Computed values

compound; symmetry; theory; result
ZrBeSi; P-6m2; DFT-PBE; "unit cell volume (Z = 1) 43.80 Å³; volume per atom 14.60 Å³"
ω-WB2; -; r2SCAN+D4; unit cell volume (Z = 4) 108.8 Å³
CsTcF6; R-3m; PET-OMat-S (machine-learned potential); unit cell volume (hexagonal axes, 24 atoms) 484.3 Å³
TaSn2; P6_222; DFT-r2SCAN; "unit cell volume 184.9 Å³; number of atoms in the cell 9; volume per atom 20.55 Å³"
Bi2TeO6; Ccce; DFT-r2SCAN; "unit cell volume 519.2 Å³; number of atoms in the cell 36"
BaSrZr2O6; Pmm2; PET-MAD-S 1.6+D3(BJ) (machine-learned potential); "unit cell volume 144.2 Å³; number of formula units Z 1; volume per atom 14.42 Å³"
Ag3Sn2Si3P6; I-43m; r2SCAN+rVV10; unit cell volume (56 atoms) 1113 Å³
Ni12GaTe20Cl3; C2/m; r2SCAN+rVV10; unit cell volume (144 atoms) 3394 Å³
wurtzite AlP; P6_3mc; r2SCAN+rVV10; "unit cell volume 81.84 Å³; number of atoms in the cell 4; volume per atom 20.46 Å³"
Hf2VS2Se3Te; Cm; optPBE-vdW; unit cell volume (18 atoms) 442.6 Å³
CoPtPb8; C222; PET-OMat-S (machine-learned potential); unit cell volume (Z = 2) 555.5 Å³
Mg2Cd2STe3; Cm; TM; "unit cell volume 494.3 Å³; number of formula units Z 2"